Computed values

| Crystal | Space group | Method | Remark | Lowest Γ-point phonon frequency excluding acoustic modes (imaginary reported as negative) [1/cm] |
|---|---|---|---|---|
| tetragonal FeRh4ZnSn2 | P4/mmm | MACE-MPA-0 (machine-learned potential) | not the ground state | 99.70 |
| orthorhombic Co3Al2Ge2 | Immm | CHGNet 0.3.0 (machine-learned potential) | - | 61.60 |